DFT results

Crystal  Symmetry  System  Theory  Remark  Result
Y2MgAu4In  P4/mmm  -  r²SCAN  -  ħω_p (intraband, unscreened) 5.88 eV; minimum Drude plasma frequency over polarization directions 5.78 eV; energy of the lowest plasmon mode 11.75 eV; Q$_{LSP}$ (−ε′/ε″) at 633 nm 1.2; solar absorptance α$_{s}$ (opaque) 29 %; daylight transmission at 10 nm thickness 42 %
Tc$_{2}$BaO$_{8}$  No. 12  -  r²SCAN  -  m$_{h}$* (4° from a) 2.2 mₑ; hole effective mass at 4° from the normal to the ab plane 4.3 mₑ; b-axis hole mass m$_{h}$,b 15 mₑ
oxonium nitrate ((H$_{3}$O)NO$_{3}$)  No. 33  -  r2SCAN+rVV10 shifted to the HSE06 gap  -  direct-transition absorption onset at α = 1 × 10⁴ cm⁻¹ 5.96 eV; theoretical offset of the absorption onset above the band gap 0.05 eV; direct-transition absorption onset at α = 10 × 10⁴ cm⁻¹ 6.69 eV; direct optical absorption coefficient α at λ = 589 nm 0.00 per μm; ideal solar cell efficiency for a 0.5 μm thick absorber with direct absorption only 0.0 %
LuInO3  P63cm  -  r²SCAN  -  V/N 14 Å³ per atom
Ca$_{6}$Sb$_{2}$PS  No. 14  -  r2SCAN+rVV10  -  ⟨V$_{Bader}$⟩(Ca) 16.1 Å3; ⟨V$_{Bader}$⟩(Sb) 60.3 Å3; ⟨V$_{Bader}$⟩(P) 41.2 Å3; ⟨V$_{Bader}$⟩(S) 36.3 Å3
OsTcWSc  No. 216  -  r²SCAN  -  interband ε$_{2}$ at 3 eV 32; interband ε$_{2}$ at 5 eV 13
GaZn$_{7}$Sr$_{2}$  No. 115  -  r²SCAN  -  strontium 4d density of states at the Fermi energy per eV per strontium atom 0.82; zinc 3d density of states at the Fermi energy per eV per zinc atom 0.008; gallium 4s density of states at the Fermi energy per eV per gallium atom 0.053; gallium 4p density of states at the Fermi energy per eV per gallium atom 0.52
dehydroxylated pyrophyllite (Al$_{2}$Si$_{4}$O$_{11}$)  -  substitutional boron impurity at the silicon site, site 2i at 0.23 0.51 0.7, in the growth that favours it most  r2SCAN+rVV10 with HSE06 band edges  further charges may be stable  formation energy in the 0 charge state with the Fermi level at the valence band maximum 1.14 eV; formation energy in the -1 charge state with the Fermi level at the valence band maximum 3.26 eV
Fe$_{4}$TaTi$_{5}$  No. 123  -  r²SCAN  -  formation energy -0.2 eV atom⁻¹
ordered Ti$_{0.25}$Hf$_{0.25}$Zr$_{0.5}$  No. 65  -  optB86b-vdW  -  near-Fermi-level density of states (DOS, window half-width ≈ 0.2 eV) 1.574 states/eV per atom; mean Fermi velocity ⟨v$_{F}$⟩ 3.967 10⁵ m/s
praseodymium ruthenium bromide Pr$_{6}$RuBr$_{10}$  P$\bar{1}$  -  HSE  4f levels left out  theoretical band gap 0.7 eV
titanium trisulphide (TiS$_{3}$)  No. 11  p-type carriers  r2SCAN+SOC  The undoped crystal's own electrons and holes change the coefficient by 10 μV/K or more up to 10¹⁹ per cm³ at 600 K and up to 10¹⁹ at 900 K, and the second set's often at heavier doping and lower temperature too. Those values hang on the gap, and on giving electrons and holes the same relaxation time. r2SCAN usually makes a gap too narrow. HSE06 gives these bands a gap of 1.08 eV  peak relaxation-time-normalized power factor at room temperature 8.7 ×10¹⁰ W/(m K² s); peak relaxation-time-normalized power factor at 600 K 23 ×10¹⁰ W/(m K² s); peak relaxation-time-normalized power factor at 900 K 40 ×10¹⁰ W/(m K² s)